{"formula": "triclinic C14H18Cl2N6O6", "sg": "P-1", "xc": "r2SCAN+rVV10", "principal EFG component Vzz at the Cl site [×10²¹ V/m²]": 34.2, "EFG asymmetry (Cl)": 0.15, "Cl NQCC (absolute value) [MHz]": 67.6, "maximum chlorine nuclear quadrupole resonance (NQR) frequency [MHz]": 33.9}
{"formula": "amorphous La57Ta37Ba6 oxide", "xc": "r2SCAN+rVV10", "remark": "a learned potential made the glass; this method failed its lab check; its conductivities tend to be low", "Allen-Feldman thermal conductivity at 100 K [W/m·K]": 0.379, "Allen-Feldman thermal conductivity at 150 K [W/m·K]": 0.495, "Allen-Feldman thermal conductivity at 200 K [W/m·K]": 0.577, "Allen-Feldman thermal conductivity at 250 K [W/m·K]": 0.634, "Allen-Feldman thermal conductivity at 400 K [W/m·K]": 0.723, "Allen-Feldman thermal conductivity at 500 K [W/m·K]": 0.749}
{"formula": "tetragonal Bi2 Ca2 O1 Sr2", "sg": "I4/mmm", "case": "negative charge carriers (e⁻)", "xc": "r2SCAN + SOC", "remark": "The undoped crystal's own electrons and holes change the coefficient by 10 μV/K or more up to 10¹⁸ per cm³ at 900 K, and the second set's often at heavier doping and lower temperature too. Those values hang on the gap, and on giving electrons and holes the same relaxation time. r2SCAN usually makes a gap too narrow. HSE06 gives these bands a gap of 0.75 eV", "S (900 K, doping 1e+18 cm⁻³) [μV/K]": -282, "S (900 K, doping 1e+19 cm⁻³) [μV/K]": -284, "S (900 K, doping 1e+20 cm⁻³) [μV/K]": -129}
{"formula": "tetragonal YOF", "sg": "P4/nmm", "xc": "DFT (r2SCAN)", "per-axis rms displacement of Y atoms from equilibrium at 0 K [Å]": 0.035, "per-axis rms displacement of O atoms from equilibrium at 0 K [Å]": 0.053, "per-axis rms displacement of F atoms from equilibrium at 0 K [Å]": 0.065}
{"formula": "hexagonal ordered Ta0.5Nb0.5Mo2P3", "sg": "P-6m2", "case": "neutral Mo-on-Ta antisite defect, pure-element reservoirs, 48-atom supercell", "xc": "SevenNet-l3i5 (machine-learned potential)", "formation energy E_f [eV]": 0.77}
{"formula": "rhombohedral In6 O12 Te1", "sg": "R-3", "xc": "hybrid DFT (HSE06)", "calculated Eg^dir [eV]": 2.93, "calculated band gap with SOC [eV]": 2.93}
{"formula": "Ba2Sr3InGa5", "sg": "P-6m2", "xc": "DFT (r2SCAN)", "closest Ga–Ga contact distance [Å]": 2.66, "shortest Sr–Ga bond length [Å]": 3.40, "shortest Sr–In bond length [Å]": 3.40, "shortest Ba–Ga bond length [Å]": 3.58}
{"formula": "monoclinic ordered Cs1.5Rb0.5AuP", "sg": "Pm", "xc": "r2SCAN+rVV10", "B0 [GPa]": 22}